Computed values

Q: What does r²SCAN give for α-zinc metaphosphate (at 600 K)?
A: The lattice thermal conductivity is 2.5 W/(m K), the isotopically pure lattice thermal conductivity is 2.5 W/(m K), the lattice thermal conductivity in 100 nm grains is 2.3 W/(m K), the lattice thermal diffusivity is 0.80 mm²/s, the isochoric heat capacity is 3.10 MJ/(m³ K) and the heat capacity weighted anharmonic linewidth percent of frequency is 4.9.

Task: estimate the r²SCAN+rVV10 result for BaUTe4 (C2/m) (at 600 K) (remark: metallic, and in good metals electrons carry most of the heat; the lattice part leaves out scattering by electrons, so may be too high).
Answer: lattice thermal conductivity (a) 0.48 W/(m K), lattice thermal conductivity (b) 0.86 W/(m K) and lattice thermal conductivity (c) 0.51 W/(m K)

Q: What does r²SCAN give for Ca3Fe2N4 (Imm2) (at 300 K)?
A: The lattice thermal conductivity (a) is 3.6 W/(m K), the lattice thermal conductivity (b) is 4.9 W/(m K) and the lattice thermal conductivity (c) is 2.3 W/(m K).

Q: What does r²SCAN give for K3MoO3(PO4) (C2/m) (at 300 K)?
A: The lattice thermal conductivity (a) is 0.86 W/(m K), the lattice thermal conductivity (b) is 0.75 W/(m K) and the lattice thermal conductivity (c) is 0.84 W/(m K).

Task: estimate the r²SCAN result for tetragonal neodymium vanadate (at 600 K).
Answer: lattice thermal conductivity (a) 4.1 W/(m K), lattice thermal conductivity (b) 4.1 W/(m K) and lattice thermal conductivity (c) 5.4 W/(m K)

Q: What does r²SCAN give for BaAl2P2 (P21/c) (at 300 K)?
A: The lattice thermal conductivity (a) is 3.0 W/(m K), the lattice thermal conductivity (b) is 3.2 W/(m K) and the lattice thermal conductivity (c) is 3.7 W/(m K).

Task: estimate the r²SCAN result for 2H-AuAlO2 (P63/mmc) (at 300 K).
Answer: lattice thermal conductivity 38 W/(m K), isotopically pure lattice thermal conductivity 38 W/(m K), lattice thermal conductivity in 100 nm grains 23 W/(m K), lattice thermal diffusivity 14 mm²/s, isochoric heat capacity 2.75 MJ/(m³ K) and heat capacity weighted anharmonic linewidth percent of frequency 0.79

Task: estimate the r²SCAN+U result for Y2MnF8 (C2/m) (at 300 K).
Answer: lattice thermal conductivity (a) 2.1 W/(m K), lattice thermal conductivity (b) 3.9 W/(m K) and lattice thermal conductivity (c) 2.6 W/(m K)

Task: estimate the r²SCAN result for scandium niobate (ScNbO4) (Pnc2) (at 600 K).
Answer: lattice thermal conductivity 4.0 W/(m K), isotopically pure lattice thermal conductivity 4.0 W/(m K), lattice thermal conductivity in 100 nm grains 3.3 W/(m K), lattice thermal diffusivity 1.2 mm²/s, isochoric heat capacity 3.27 MJ/(m³ K) and heat capacity weighted anharmonic linewidth percent of frequency 4.2

Task: estimate the r²SCAN+U result for groatite (NaCaMn2(HPO4)2(PO4)) (at 300 K).
Answer: lattice thermal conductivity (a) 2.5 W/(m K), lattice thermal conductivity (b) 2.3 W/(m K) and lattice thermal conductivity (c) 2.5 W/(m K)

Q: What does r²SCAN give for MnThSe3 (Cmcm) (at 300 K)?
A: The lattice thermal conductivity (a) is 1.1 W/(m K), the lattice thermal conductivity (b) is 0.78 W/(m K) and the lattice thermal conductivity (c) is 1.5 W/(m K).

Q: What does r²SCAN+rVV10 give for tetradymite (Bi14Te13S8) (at 300 K)?
A: The lattice thermal conductivity is 1.2 W/(m K), the isotopically pure lattice thermal conductivity is 1.2 W/(m K), the lattice thermal conductivity in 100 nm grains is 0.77 W/(m K), the lattice thermal diffusivity is 0.92 mm²/s, the isochoric heat capacity is 1.27 MJ/(m³ K) and the heat capacity weighted anharmonic linewidth percent of frequency is 4.0.

Task: estimate the r²SCAN+rVV10 result for Zn2In2S5 (P63mc) (at 600 K).
Answer: lattice thermal conductivity (a) 2.0 W/(m K) and lattice thermal conductivity (b) 2.0 W/(m K)

Q: What does r²SCAN give for erbium(III) sulfide (Er2S3) (Pnma) (at 300 K)?
A: The lattice thermal conductivity is 3.5 W/(m K), the isotopically pure lattice thermal conductivity is 3.5 W/(m K), the lattice thermal conductivity in 100 nm grains is 2.5 W/(m K), the lattice thermal diffusivity is 1.9 mm²/s, the isochoric heat capacity is 1.83 MJ/(m³ K) and the heat capacity weighted anharmonic linewidth percent of frequency is 1.9.

Q: What does r²SCAN give for Sr2CuO2Cl2 (I4/mmm) (at 600 K)?
A: The lattice thermal conductivity is 2.0 W/(m K), the isotopically pure lattice thermal conductivity is 2.0 W/(m K), the lattice thermal conductivity in 100 nm grains is 1.8 W/(m K), the lattice thermal diffusivity is 0.89 mm²/s, the isochoric heat capacity is 2.28 MJ/(m³ K) and the heat capacity weighted anharmonic linewidth percent of frequency is 6.0.

Q: What does r²SCAN+rVV10 give for Mg3BiSb (P21/m) (at 300 K)?
A: The lattice thermal conductivity is 2.3 W/(m K), the isotopically pure lattice thermal conductivity is 2.4 W/(m K), the lattice thermal conductivity in 100 nm grains is 1.4 W/(m K), the lattice thermal diffusivity is 1.8 mm²/s, the isochoric heat capacity is 1.32 MJ/(m³ K) and the heat capacity weighted anharmonic linewidth percent of frequency is 2.5.

Task: estimate the r²SCAN result for Na2Zn2Si2O7 (Ama2) (at 300 K).
Answer: lattice thermal conductivity (a) 2.6 W/(m K), lattice thermal conductivity (b) 2.2 W/(m K) and lattice thermal conductivity (c) 3.0 W/(m K)

Q: What does r²SCAN+rVV10 give for Ba3OTe2 (Pnma) (at 600 K)?
A: The lattice thermal conductivity (a) is 0.53 W/(m K), the lattice thermal conductivity (b) is 0.92 W/(m K) and the lattice thermal conductivity (c) is 0.50 W/(m K).

Q: What does r²SCAN+U give for brownmillerite-type Ca2Cr2O5 (at 600 K)?
A: The lattice thermal conductivity is 2.2 W/(m K), the isotopically pure lattice thermal conductivity is 2.2 W/(m K), the lattice thermal conductivity in 100 nm grains is 2.1 W/(m K), the lattice thermal diffusivity is 0.71 mm²/s, the isochoric heat capacity is 3.16 MJ/(m³ K) and the heat capacity weighted anharmonic linewidth percent of frequency is 7.3.

Q: What does r²SCAN+rVV10 give for BaMg5Sb4 (P-3m1) (at 300 K)?
A: The lattice thermal conductivity is 1.3 W/(m K), the isotopically pure lattice thermal conductivity is 1.3 W/(m K), the lattice thermal conductivity in 100 nm grains is 1.0 W/(m K), the lattice thermal diffusivity is 0.93 mm²/s, the isochoric heat capacity is 1.36 MJ/(m³ K) and the heat capacity weighted anharmonic linewidth percent of frequency is 4.7.

Q: What does r²SCAN give for ZnIrTaO6 (P42nm) (at 600 K)?
A: The lattice thermal conductivity (a) is 2.9 W/(m K), the lattice thermal conductivity (b) is 2.9 W/(m K) and the lattice thermal conductivity (c) is 2.8 W/(m K).

Q: What does r²SCAN give for Na2Mg2FeH8 (Pbam) (at 300 K)?
A: The lattice thermal conductivity is 5.7 W/(m K), the isotopically pure lattice thermal conductivity is 5.7 W/(m K), the lattice thermal conductivity in 100 nm grains is 4.1 W/(m K), the lattice thermal diffusivity is 2.6 mm²/s and the isochoric heat capacity is 2.18 MJ/(m³ K).

Q: What does r²SCAN give for Ca2TaWN5 (Cmc21) (at 300 K)?
A: The lattice thermal conductivity (a) is 8.1 W/(m K), the lattice thermal conductivity (b) is 1.6 W/(m K) and the lattice thermal conductivity (c) is 2.6 W/(m K).

Task: estimate the r²SCAN+U result for MnGaNbO6 (P42nm) (at 300 K).
Answer: lattice thermal conductivity (a) 8.7 W/(m K), lattice thermal conductivity (b) 8.7 W/(m K) and lattice thermal conductivity (c) 9.0 W/(m K)

Q: What does r²SCAN give for AgAlSeS (Cc) (at 300 K)?
A: The lattice thermal conductivity (a) is 0.89 W/(m K), the lattice thermal conductivity (b) is 0.76 W/(m K) and the lattice thermal conductivity (c) is 0.95 W/(m K).

Task: estimate the r²SCAN result for Mg2HgS3 (Fdd2) (at 300 K).
Answer: lattice thermal conductivity (a) 1.7 W/(m K), lattice thermal conductivity (b) 1.9 W/(m K) and lattice thermal conductivity (c) 1.8 W/(m K)

Task: estimate the r²SCAN+U+rVV10 result for CoZrBr6 (C2/c) (at 300 K).
Answer: lattice thermal conductivity 1.1 W/(m K), isotopically pure lattice thermal conductivity 1.1 W/(m K), lattice thermal conductivity in 100 nm grains 0.91 W/(m K), lattice thermal diffusivity 0.80 mm²/s, isochoric heat capacity 1.38 MJ/(m³ K) and heat capacity weighted anharmonic linewidth percent of frequency 4.1

Q: What does r²SCAN give for BaSc2S4 (Pnma) (at 600 K)?
A: The lattice thermal conductivity is 1.8 W/(m K), the isotopically pure lattice thermal conductivity is 1.8 W/(m K), the lattice thermal conductivity in 100 nm grains is 1.5 W/(m K), the lattice thermal diffusivity is 1.0 mm²/s, the isochoric heat capacity is 1.77 MJ/(m³ K) and the heat capacity weighted anharmonic linewidth percent of frequency is 3.3.

Task: estimate the r²SCAN result for CuAlTeS (Cc) (at 300 K).
Answer: lattice thermal conductivity 6.9 W/(m K), isotopically pure lattice thermal conductivity 6.9 W/(m K), lattice thermal conductivity in 100 nm grains 2.7 W/(m K), lattice thermal diffusivity 4.1 mm²/s, isochoric heat capacity 1.67 MJ/(m³ K) and heat capacity weighted anharmonic linewidth percent of frequency 2.2

Q: What does r²SCAN give for Cu2InBS4 (I-4) (at 300 K)?
A: The lattice thermal conductivity is 4.3 W/(m K), the isotopically pure lattice thermal conductivity is 4.3 W/(m K), the lattice thermal conductivity in 100 nm grains is 2.4 W/(m K), the lattice thermal diffusivity is 2.1 mm²/s, the isochoric heat capacity is 2.03 MJ/(m³ K) and the heat capacity weighted anharmonic linewidth percent of frequency is 3.5.

Q: What does r²SCAN give for In2Ga3P3S3 (Pmm2) (at 300 K)?
A: The lattice thermal conductivity is 7.2 W/(m K), the isotopically pure lattice thermal conductivity is 7.4 W/(m K), the lattice thermal conductivity in 100 nm grains is 4.5 W/(m K), the lattice thermal diffusivity is 4.5 mm²/s, the isochoric heat capacity is 1.59 MJ/(m³ K) and the heat capacity weighted anharmonic linewidth percent of frequency is 1.4.

Task: estimate the r²SCAN+rVV10 result for Cs2Ag2ZrTe4 (C222) (at 300 K).
Answer: lattice thermal conductivity 0.68 W/(m K), isotopically pure lattice thermal conductivity 0.68 W/(m K), lattice thermal conductivity in 100 nm grains 0.52 W/(m K), lattice thermal diffusivity 0.60 mm²/s, isochoric heat capacity 1.12 MJ/(m³ K) and heat capacity weighted anharmonic linewidth percent of frequency 2.9